Simulation summary

hexagonal TiCr in P6₃/mmc by r²SCAN => ⟨q_Bader⟩(Ti) 0.93 e, ⟨q_Bader⟩(Cr) -0.93 e
tetragonal MnCrAsO₆ in P4₂nm by r2SCAN+U => average second-order on-site IFC of Mn atoms 449 N/m, average second-order on-site IFC of Cr atoms 398 N/m, average second-order on-site IFC of As atoms 485 N/m, average second-order on-site IFC of O atoms 282 N/m